First-principles data

Q: What does PET-MAD (on structures that it relaxed, not DFT) give for the (1 1 1) surface of Sr-Rh compound SrRh<sub>2</sub> [Fd-3m]?
A: The N<sub>2</sub> dissociation barrier starting from the gas-phase molecule, with energies and relaxed structures from a machine-learned interatomic potential is 1.09 eV and the activation energy for N<sub>2</sub>* dissociation (ML potential energies and geometries) is 2.31 eV.